Within r2SCAN, Y2Fe2RhIr2B4 in Fmmm is found to have an Y 4d PDOS at E_F (states/eV/Y atom) of 0.63, a Fe 3d PDOS at E_F (states/eV/Fe atom) of 0.43, a Rh 4d PDOS at E_F (states/eV/Rh atom) of 0.45, an Ir 5d PDOS at E_F (states/eV/Ir atom) of 0.24 and a B 2p PDOS at E_F (states/eV/B atom) of 0.17.

orthorhombic TiCo₃Zn₂ in Cmmm was studied in r2SCAN, where its Ti 3d PDOS at E_F (states/eV/Ti atom) equals 0.23, its Co 3d PDOS at E_F (states/eV/Co atom) equals 0.36 and its Zn 3d PDOS at E_F (states/eV/Zn atom) equals 0.015.

Within r2SCAN, orthorhombic Rh₆AuZn₅ in Immm is found to have a Rh 4d PDOS at E_F (states/eV/Rh atom) of 1.24, an Au 5d PDOS at E_F (states/eV/Au atom) of 0.67 and a Zn 3d PDOS at E_F (states/eV/Zn atom) of 0.023.

monoclinic RbCuCl₃ in C2/c was studied in r²SCAN+rVV10 and HSE06, where its total (electronic + ionic) dielectric constant equals 7.1.

orthorhombic ordered FeGa₀.₅Al₀.₅ in Pmmm was studied in r2SCAN, where its E_coh equals 4.07 eV/atom and its density equals 6.67 g/cm³.

an AlAsSb (Sb content 31.25%)/AlGaAs (Al content 12.5%) heterostructure (substrate: In₀.₆₈₇₅Ga₀.₃₁₂₅P(001)) was studied in HSE06 + spin-orbit coupling, where its conduction band step from AlAs₀.₆₈₇₅Sb₀.₃₁₂₅ to Al₀.₁₂₅Ga₀.₈₇₅As equals -0.204 eV, its valence band step from Al₀.₁₂₅Ga₀.₈₇₅As to AlAs₀.₆₈₇₅Sb₀.₃₁₂₅ equals -0.0539 eV, its theoretical band gap of AlAs₀.₆₈₇₅Sb₀.₃₁₂₅ equals 1.47 eV and its theoretical band gap of Al₀.₁₂₅Ga₀.₈₇₅As equals 1.22 eV.

Within HSE06, monoclinic Tl₆IBr₅ in C2/m is found to have a theoretical minimum vertical gap between the valence and conduction bands of 2.66 eV, a theoretical band gap with SOC of 2.39 eV and a theoretical direct band gap with SOC of 2.39 eV.

Ag3AuIn3O8 in P-1 was studied in r2SCAN, where its paramagnetic Curie temperature θ_p equals -86 K.